First-principles data

| Formula | Space group | Case | Method | T_N (fit to magnetic configurations) [K] | experimental value |
|---|---|---|---|---|---|
| Mn2F5 | Pc | - | r2SCAN+U fit to orders, Monte Carlo | 180 | Mn2F5 (phase not stated): Néel temperature 54 K (magnetic measurements) |
| Mg4Ni3O8 | I4/mmm | transition: Néel | r2SCAN+U fit to orders, Monte Carlo | 319 | - |